Simulation summary

| Compound | Symmetry | System | Theory | Remark | Result |
|---|---|---|---|---|---|
| La3AgGa2 | P4/mmm | - | r²SCAN | - | G-modulus 22.9 GPa; elastic modulus (E) 60.1 GPa; negative ratio of transverse to axial strain 0.32; crystal density 6.78 g cm⁻³; hydrostatic bulk modulus 54.2 GPa; A^U 0.92 |
| Ti3SiB | Cmcm | at 2 GPa | HSE06 | - | theoretical band-gap energy 0.00 eV |
| AcO(NO3) | Pmmn | - | HSE06 | - | theoretical band-gap energy 4.02 eV |
| Ta2Ru6Al3Zn | I4mm | - | PBEsol | - | polycrystalline shear wave velocity 3.253 km/s; Debye temperature from elastic constants 447.9 K |
| LaSi2NbO8 | I-4 | - | PBEsol | - | elastic stiffness coefficient c13 139.7 GPa; elastic stiffness coefficient c33 250.1 GPa; elastic stiffness coefficient c44 28.88 GPa; polycrystalline Poisson's ratio ν (Hill average) 0.367; longitudinal wave velocity of the polycrystalline aggregate 7.194 km/s; polycrystalline shear wave velocity 3.296 km/s |
| TlCoGaO4 | Imma | - | r2SCAN+U | - | ⟨q_Bader⟩(Tl) 1.62 e; ⟨q_Bader⟩(Co) 1.40 e; ⟨q_Bader⟩(Ga) 1.92 e; ⟨q_Bader⟩(O) -1.23 e |
| LuGa3 | P6_3/mmc | (0001) facet | r2SCAN+rVV10 | - | surface energy 1.34 J/m² |
| 9R-BaSiO3 | - | - | GW (G0W0@r2SCAN) | - | theoretical band-gap energy 6.37 eV |
| Ti2RuPdSb2 | I-42d | - | r²SCAN | signs depend on the cell's orientation | second-order nonlinear coefficient d14 -25.9 pm/V |
| diamond-cubic Si | Fd-3m | interstitial Sb diffusion, +1 charge state | HSE06 | In r2SCAN a form with the displaced host atom further from the guest, or the host further rearranged, lies up to 0.3 eV below the lowest compact form | migration barrier in all three dimensions 0.92 eV |
| ScIn3Te6 | R3 | - | SevenNet-l3i5 (machine-learned potential) | - | elastic stiffness coefficient c11 45.99 GPa; elastic stiffness coefficient c12 29.19 GPa; elastic stiffness coefficient c13 23.96 GPa; elastic stiffness coefficient c33 41.44 GPa; elastic stiffness coefficient c44 -2.56 GPa |
| Pt5AlP | P4/mmm | - | HSE06+SOC | - | undoped Seebeck coefficient at 300 K 0 uV/K; undoped Seebeck coefficient at 600 K 1 uV/K; undoped Seebeck coefficient at 900 K 1 uV/K |
| cubic ZnTe(110)/tetragonal CuInTe2(110) junction | - | - | r2SCAN+rVV10 with dielectric-dependent hybrid r2SCAN band edges | - | valence band step from CuInTe2 to ZnTe -0.59 eV |
| Hf3Mn2Ag | P4/mmm | - | HSE06 | - | cell volume per atom 17.2 A^3/atom |
| Na2Cd2TeO6 | C2/m | - | r²SCAN | - | n(O 2p) per atom summed over filled states 5.2; occupied O 2p band centre relative to the VBM -2.27 eV |
| Y2TiN2 | P1 | - | r²SCAN | - | cell volume per atom 15.6 A^3/atom |
| Nb2SiTe4 | P2_1/c | F on the Te site, 4e (0.38, 0.52, 0.62), under optimal growth conditions for forming this defect | r2SCAN+rVV10 with HSE06 band edges | - | formation energy with the Fermi level at midgap 2.40 eV |
| Ca2InBi5 | Cmmm | - | r2SCAN+rVV10 | - | mean Ca Bader volume 15.2 Å3; mean In Bader volume 27.9 Å3; mean Bi Bader volume 35.4 Å3 |
| Y2S3 | Pnma | - | r2SCAN+SOC | The undoped crystal's own electrons and holes change the coefficient by 10 μV/K or more up to 10¹⁸ per cm³ at 900 K, and the second set's often at heavier doping and lower temperature too. Those values hang on the gap, and on giving electrons and holes the same relaxation time. r2SCAN usually makes a gap too narrow. HSE06 gives these bands a gap of 1.44 eV | undoped a-axis Seebeck coefficient at 600 K -213 uV/K; undoped a-axis Seebeck coefficient at 900 K -218 uV/K; intrinsic S_bb(600 K) -618 uV/K; intrinsic S_bb(900 K) -429 uV/K; intrinsic Seebeck coefficient along the c axis at 600 K -136 uV/K; intrinsic Seebeck coefficient along the c axis at 900 K -215 uV/K |
| Ba2CuTeO6 | C2/m | - | BLYP | it relaxed far from the starting structure; without LO-TO splitting | highest Γ-point phonon frequency 604 1/cm |
| CuIn3 | Pnma | - | r²SCAN | - | Im ε_inter at ħω = 0.5 eV 201; Im ε_inter at ħω = 0.75 eV 124; Im ε_inter at ħω = 1 eV 87; Im ε_inter at ħω = 1.25 eV 57; Im ε_inter at ħω = 1.5 eV 40; Im ε_inter at ħω = 2 eV 18 |
| Zr6Co2Al | Immm | - | r²SCAN | - | n(Zr 4d) per atom summed over filled states 3.1; occupied Zr 4d band center relative to the Fermi level -1.78 eV; n(Co 3d) per atom summed over filled states 7.9; occupied Co 3d band center relative to the Fermi level -2.11 eV; n(Al 3p) per atom summed over filled states 2.5; occupied Al 3p band center relative to the Fermi level -2.28 eV |
| Bi4ZnO9 | P2/c | - | HSE06 | - | net magnetic moment μ 0.00 μB/atom |
| TaVO5 | Cc | - | r2SCAN+U+rVV10 | - | ΔE_f -2.70 eV atom⁻¹ |
| ZnAl10O16 | R3m | electrons | r2SCAN+SOC | - | highest power factor normalised by the relaxation time at 300 K 2.6 ×10¹⁰ W/(m K² s); highest power factor normalised by the relaxation time at 600 K 7.3 ×10¹⁰ W/(m K² s); highest power factor normalised by the relaxation time at 900 K 13 ×10¹⁰ W/(m K² s) |
| ZnScAlS4 | Imma | at T = 600 K | r²SCAN | - | κ_lat 3.7 W m-1 K-1; κ_L (isotopically pure) 3.7 W m-1 K-1; κ_L at 100 nm grain size 2.5 W m-1 K-1; lattice thermal diffusivity 1.8 mm²/s; ρc_v 2.08 MJ/(m³ K); heat-capacity-weighted anharmonic linewidth (% of frequency) 4.9 |
| Ru4Co2PdNi | Amm2 | - | PBEsol | - | theoretical band-gap energy 0.00 eV |
| LuBiO3 | R-3 | - | r²SCAN | - | hole effective mass m_h* in the (001) plane 2.7 mₑ; hole mass parallel to the c-axis 8.4 mₑ |
| EuFe2P2 | I4/mmm | (101) facet, 3.5 Å thin film | HSE06 | doubtful | WF 4.57 eV |
| beta-MgMoO4 | C2/m | neutral O vacancy, site 8j at 0.14 0.36 0.61, O-rich | r²SCAN | - | formation energy before relaxation 5.46 eV; change in total magnetization 0.0 μB |
| Pd2Ga | Pnma | - | r²SCAN | metallic, and in good metals electrons carry most of the heat | κ_e (Wiedemann–Franz, 300 K) 43 W m-1 K-1; B/G 3.47; compressional wave velocity 4.63 km/s; shear-wave speed c_s 2.11 km/s; average sound velocity 2.38 km/s; Debye characteristic temperature 290 K; minimal lattice thermal conductivity (k_min) 0.83 W m-1 K-1 |
| AcNiTcO6 | P312 | - | r2SCAN+U | - | net magnetic moment μ 0.22 μB/atom |